Formula & Symmetry & Method & Result \\
\hline
YAlO3 & R-3c & r²SCAN & root-mean-square displacement of Y along one axis at 0 K 0.038 Å; root-mean-square displacement of Al along one axis at 0 K 0.040 Å; root-mean-square displacement of O along one axis at 0 K 0.055 Å \\
La3ZrSb5 & P63/mcm & r2SCAN+rVV10 & root-mean-square displacement of La along one axis at 0 K 0.037 Å; root-mean-square displacement of Zr along one axis at 0 K 0.037 Å; root-mean-square displacement of Sb along one axis at 0 K 0.038 Å \\
BaMg2V2O8 & R-3 & r²SCAN & root-mean-square displacement of Ba along one axis at 0 K 0.041 Å; root-mean-square displacement of Mg along one axis at 0 K 0.051 Å; root-mean-square displacement of V along one axis at 0 K 0.037 Å; root-mean-square displacement of O along one axis at 0 K 0.059 Å \\
YVO3 & C2/c & r2SCAN+U & root-mean-square displacement of Y along one axis at 0 K 0.037 Å; root-mean-square displacement of V along one axis at 0 K 0.036 Å; root-mean-square displacement of O along one axis at 0 K 0.055 Å \\
GaZr4N3 & P63/mmc & r²SCAN & root-mean-square displacement of Ga along one axis at 0 K 0.047 Å; root-mean-square displacement of Zr along one axis at 0 K 0.032 Å; root-mean-square displacement of N along one axis at 0 K 0.051 Å \\
HoP5 & P21/m & r²SCAN & root-mean-square displacement of Ho along one axis at 0 K 0.034 Å; root-mean-square displacement of P along one axis at 0 K 0.049 Å \\
junitoite (CaZn2Si2O7·H2O) & - & r²SCAN & root-mean-square displacement of Ca along one axis at 0 K 0.050 Å; root-mean-square displacement of Zn along one axis at 0 K 0.043 Å; root-mean-square displacement of H along one axis at 0 K 0.139 Å; root-mean-square displacement of Si along one axis at 0 K 0.042 Å; root-mean-square displacement of O along one axis at 0 K 0.060 Å \\
TlGeS2 & Pnma & r2SCAN+rVV10 & root-mean-square displacement of Tl along one axis at 0 K 0.049 Å; root-mean-square displacement of Ge along one axis at 0 K 0.045 Å; root-mean-square displacement of S along one axis at 0 K 0.060 Å \\
Ti10Ga6N & P-31m & r²SCAN & root-mean-square displacement of Ti along one axis at 0 K 0.043 Å; root-mean-square displacement of Ga along one axis at 0 K 0.041 Å; root-mean-square displacement of N along one axis at 0 K 0.055 Å \\
Ba2IrNbO6 & Fm-3m & r²SCAN & root-mean-square displacement of Ba along one axis at 0 K 0.034 Å; root-mean-square displacement of Ir along one axis at 0 K 0.024 Å; root-mean-square displacement of Nb along one axis at 0 K 0.030 Å; root-mean-square displacement of O along one axis at 0 K 0.056 Å \\
LaAlGe & I41md & r²SCAN & root-mean-square displacement of La along one axis at 0 K 0.034 Å; root-mean-square displacement of Al along one axis at 0 K 0.055 Å; root-mean-square displacement of Ge along one axis at 0 K 0.043 Å \\
Pb3O(OH)2I2 & C2/m & r²SCAN & root-mean-square displacement of Pb along one axis at 0 K 0.041 Å; root-mean-square displacement of O along one axis at 0 K 0.069 Å; root-mean-square displacement of H along one axis at 0 K 0.165 Å; root-mean-square displacement of I along one axis at 0 K 0.054 Å \\
MnCo2 & P-3m1 & r²SCAN & root-mean-square displacement of Mn along one axis at 0 K 0.039 Å; root-mean-square displacement of Co along one axis at 0 K 0.039 Å \\
Co2InSnO6 & R3 & r2SCAN+U & root-mean-square displacement of Co along one axis at 0 K 0.037 Å; root-mean-square displacement of In along one axis at 0 K 0.032 Å; root-mean-square displacement of Sn along one axis at 0 K 0.030 Å; root-mean-square displacement of O along one axis at 0 K 0.052 Å \\
Nb2O3 & R-3 & r²SCAN & root-mean-square displacement of Nb along one axis at 0 K 0.030 Å; root-mean-square displacement of O along one axis at 0 K 0.054 Å \\
Ba3Mn2ZrO9 & P63/mmc & r2SCAN+U & root-mean-square displacement of Ba along one axis at 0 K 0.035 Å; root-mean-square displacement of Mn along one axis at 0 K 0.034 Å; root-mean-square displacement of Zr along one axis at 0 K 0.031 Å; root-mean-square displacement of O along one axis at 0 K 0.056 Å \\
Sr2MnN3 & Cmce & r²SCAN & root-mean-square displacement of Sr along one axis at 0 K 0.040 Å; root-mean-square displacement of Mn along one axis at 0 K 0.036 Å; root-mean-square displacement of N along one axis at 0 K 0.061 Å \\
TiPt8 & I4/mmm & r²SCAN & root-mean-square displacement of Ti along one axis at 0 K 0.042 Å; root-mean-square displacement of Pt along one axis at 0 K 0.028 Å \\
K2NiF4-type Sr2MnO4 & - & r2SCAN+U & root-mean-square displacement of Sr along one axis at 0 K 0.037 Å; root-mean-square displacement of Mn along one axis at 0 K 0.034 Å; root-mean-square displacement of O along one axis at 0 K 0.057 Å \\
Ti6C5 & C2/m & r²SCAN & root-mean-square displacement of Ti along one axis at 0 K 0.036 Å; root-mean-square displacement of C along one axis at 0 K 0.050 Å \\
NaYP2O7 & P21 & r²SCAN & root-mean-square displacement of Na along one axis at 0 K 0.071 Å; root-mean-square displacement of Y along one axis at 0 K 0.039 Å; root-mean-square displacement of P along one axis at 0 K 0.043 Å; root-mean-square displacement of O along one axis at 0 K 0.063 Å \\
Ca5Ge2P6 & Pbam & r²SCAN & root-mean-square displacement of Ca along one axis at 0 K 0.053 Å; root-mean-square displacement of Ge along one axis at 0 K 0.041 Å; root-mean-square displacement of P along one axis at 0 K 0.052 Å \\
Ho2Cu2In & P4/mbm & r²SCAN & root-mean-square displacement of Ho along one axis at 0 K 0.036 Å; root-mean-square displacement of Cu along one axis at 0 K 0.047 Å; root-mean-square displacement of In along one axis at 0 K 0.042 Å \\
Ir6Sn5B2 & P-62m & r²SCAN & root-mean-square displacement of Ir along one axis at 0 K 0.029 Å; root-mean-square displacement of Sn along one axis at 0 K 0.034 Å; root-mean-square displacement of B along one axis at 0 K 0.057 Å \\
ScAlSe3 & Pnma & r2SCAN+rVV10 & root-mean-square displacement of Sc along one axis at 0 K 0.049 Å; root-mean-square displacement of Al along one axis at 0 K 0.053 Å; root-mean-square displacement of Se along one axis at 0 K 0.044 Å \\
Zn2SnSiN4 & Pmn21 & r²SCAN & root-mean-square displacement of Zn along one axis at 0 K 0.040 Å; root-mean-square displacement of Sn along one axis at 0 K 0.031 Å; root-mean-square displacement of Si along one axis at 0 K 0.039 Å; root-mean-square displacement of N along one axis at 0 K 0.050 Å \\
BaSrMgSb2 & Cmc21 & r2SCAN+rVV10 & root-mean-square displacement of Ba along one axis at 0 K 0.044 Å; root-mean-square displacement of Sr along one axis at 0 K 0.045 Å; root-mean-square displacement of Mg along one axis at 0 K 0.062 Å; root-mean-square displacement of Sb along one axis at 0 K 0.041 Å \\
BaSrMgSbAs & Cmc21 & r2SCAN+rVV10 & root-mean-square displacement of Ba along one axis at 0 K 0.040 Å; root-mean-square displacement of Sr along one axis at 0 K 0.047 Å; root-mean-square displacement of Mg along one axis at 0 K 0.061 Å; root-mean-square displacement of Sb along one axis at 0 K 0.040 Å; root-mean-square displacement of As along one axis at 0 K 0.046 Å \\
Sr6AlRu2O12 & C2/m & r²SCAN & root-mean-square displacement of Sr along one axis at 0 K 0.039 Å; root-mean-square displacement of Al along one axis at 0 K 0.044 Å; root-mean-square displacement of Ru along one axis at 0 K 0.029 Å; root-mean-square displacement of O along one axis at 0 K 0.059 Å \\
CeB4O6(OH)2Cl & Cc & r2SCAN+U & root-mean-square displacement of Ce along one axis at 0 K 0.034 Å; root-mean-square displacement of H along one axis at 0 K 0.145 Å; root-mean-square displacement of B along one axis at 0 K 0.052 Å; root-mean-square displacement of O along one axis at 0 K 0.056 Å; root-mean-square displacement of Cl along one axis at 0 K 0.057 Å \\
Y2Zr2N3 & C2/m & r²SCAN & root-mean-square displacement of Y along one axis at 0 K 0.034 Å; root-mean-square displacement of Zr along one axis at 0 K 0.033 Å; root-mean-square displacement of N along one axis at 0 K 0.054 Å \\
CaO3 & Aea2 & r²SCAN & root-mean-square displacement of Ca along one axis at 0 K 0.050 Å; root-mean-square displacement of O along one axis at 0 K 0.064 Å \\